When SnInPt5 (No. 123) is calculated with r2SCAN, the shear modulus is 63.6 GPa, the Young's modulus is 172 GPa, the Poisson ratio is 0.35, the density is 16.4 g/cm³, the hydrostatic bulk modulus is 191 GPa and the universal anisotropy index is 0.62.

We ran r2SCAN on TaV4W3 (Pmmm) and found that its resistivity times mean free path along worst axis is 8.23 ×10⁻¹⁶ Ω m².